DFT results

compound & space group & system & functional & remark & result \\
\hline
Ge1 N2 Zr4 & Cmcm & (001) surface, outermost layer Zr, subsurface N & r2SCAN & - & vacuum work function 3.49 eV \\
Al6 O12 Sr4 Te1 & I$\bar{4}$3m & - & MACE-MPA-0 (machine-learned potential) & - & average volume per atom 18.6 Å³ per atom \\
PtSi3As2 & P1 & electrons & r2SCAN + SOC & The undoped crystal's own electrons and holes change the coefficient by 10 μV/K or more up to 10¹⁸ per cm³ at 600 K and up to 10¹⁹ at 900 K, and the second set's often at heavier doping and lower temperature too. Those values hang on the gap, and on giving electrons and holes the same relaxation time. r2SCAN usually makes a gap too narrow. HSE06 gives these bands a gap of 0.76 eV & thermoelectric power at 900 K and a carrier density of 1e+18 cm⁻³ -181 μV/K; thermoelectric power at 900 K and a carrier density of 1e+19 cm⁻³ -344 μV/K; thermoelectric power at 900 K and a carrier density of 1e+20 cm⁻³ -233 μV/K; thermoelectric power at 900 K and a carrier density of 1e+21 cm⁻³ -81 μV/K \\
Ag2 Hf1 S6 Sc2 & P$\bar{3}$1m & - & r2SCAN & - & elastic stiffness C11 136 GPa; elastic stiffness C12 46.0 GPa; elastic stiffness C13 36.0 GPa; elastic stiffness C33 97.2 GPa; elastic stiffness C44 6.8 GPa; elastic stiffness C15 -4.4 GPa \\
C$_{12}$H$_{17}$ClN$_3$O$_6$ & Fdd2 & - & r2SCAN+rVV10 & - & E above hull 508 meV atom⁻¹; energy of cohesion 4.36 eV/atom; ρ 1.56 g/cc \\
Li1 Nd3 S7 Si1 & P6$_3$ & - & r2SCAN & - & average volume per atom 21.5 Å³ per atom \\
Hf2RuPd & Fm-3m & - & r2SCAN & - & imaginary part of the dielectric constant due to interband transitions at 3 eV 11; imaginary part of the dielectric constant due to interband transitions at 5 eV 14 \\
Co5 Pd3 & P3m1 & - & LDA & - & magnetization M 1.16 μ_B/atom \\
TaSi$_2$/Si(110) interface, with Li segregation & - & - & r2SCAN & - & interfacial energy γ 1.38 J/m² \\
B2 Co5 Ga1 Mg2 & P4/mbm & - & r2SCAN & - & average net Bader charge per Mg atom 1.61 e; average net Bader charge per Co atom -0.46 e; average net Bader charge per Ga atom 0.05 e; average net Bader charge per B atom -0.49 e \\
Ba1 Eu2 O5 Pd1 & P4/mbm & temperature: 300 K & r2SCAN & - & cubic anharmonic force as a percentage of the harmonic force at classical thermal displacements 17; four-phonon scattering as a percentage of all scattering of heat-carrying phonons 11; percentage contribution of tunneling to thermal conductivity 19 \\
C1 Cu1 Li1 O3 & P2$_1$/c & interstitial H atom (H$_{\mathrm{i}}$) & r2SCAN with HSE06 band edges & - & unpaired-electron count n$_{unp}$ at a net charge of +1 0.00; unpaired-electron count n$_{unp}$ at a net charge of 0 1; unpaired-electron count n$_{unp}$ at a net charge of -1 0.00 \\
C$_2$H$_6$Mg & P2$_1$/c & fixed C$_2$H$_6$Zn cell & GW (G₀W₀@HSE06) & - & calculated energy band gap 5.15 eV \\
Pt$_{0.619}$W$_{0.381}$Se$_2$ & P$\bar{3}$m1 & random-alloy phase & r2SCAN+rVV10 & - & mean first-shell distance R for Pt–Se pairs 2.52 Å; mean first-shell distance R for W–Se pairs 2.58 Å \\
Ce1 Cl6 K2 Li1 & P2$_1$/c & - & r2SCAN+U & - & ΔH$_f$ -2.39 eV/atom \\
Nb2 S5 & Pnma & - & MACE-MPA-0 (machine-learned potential) & without LO-TO splitting & highest Γ-point phonon frequency 424 cm⁻¹ \\
Cl2 F2 K1 V1 & Cmmm & - & r2SCAN+U & - & E above hull 13 meV atom⁻¹; ρ 2.70 g/cc \\
SmAsO4 & I41/amd & at 600 K & r2SCAN & - & single-grain lattice thermal conductivity κ$_l$ (a axis, 100 nm grain) 3.8 W/m-K; single-grain lattice thermal conductivity κ$_l$ (b axis, 100 nm grain) 3.8 W/m-K; phonon thermal conductivity in the c direction inside one 100 nm grain 4.9 W/m-K \\
α-La$_2$S$_3$ & - & substitutional Hf impurity at the La site (Hf$_{\mathrm{La}}$), Wyckoff position 4c at (0.26, 0.25, 0.96), growth conditions giving the defect its lowest formation energy & r2SCAN+rVV10 with HSE06 band edges & - & formation energy ΔE$_f$ with the Fermi level at the center of the bandgap -0.36 eV \\
TeSe3O & P1 & +2% biaxial strain in the (010) plane & HSE06 & - & average volume per atom 30.1 Å³ per atom \\
InO & I4/mmm & at 2 GPa & HSE06 & - & calculated E$_g$^dir 1.787 eV \\
Ag2 Cd1 Se1 Si1 Te3 & Cm & - & r2SCAN+rVV10 and r2SCAN & signs depend on the cell's orientation & d$_{11}$ 1.8 pC/N; d$_{12}$ -1.0 pC/N; d$_{13}$ -0.6 pC/N; d$_{15}$ -7.6 pC/N; d$_{24}$ 7.7 pC/N; d$_{26}$ 2.2 pC/N \\
As1 O5 Sb1 & P2$_1$2$_1$2$_1$ & (011) surface, outermost layer O, subsurface O, As and O, from the bulk band edges & HSE06 & - & surface electron affinity 5.81 eV \\
LaAlSi2 & Pnma & - & r2SCAN & - & lanthanum 5d density of states at the Fermi energy per eV per lanthanum atom 0.54; lanthanum 4f density of states at the Fermi energy per eV per lanthanum atom 0.16; aluminum 3p density of states at the Fermi energy per eV per aluminum atom 0.19; silicon 3p density of states at the Fermi energy per eV per silicon atom 0.21 \\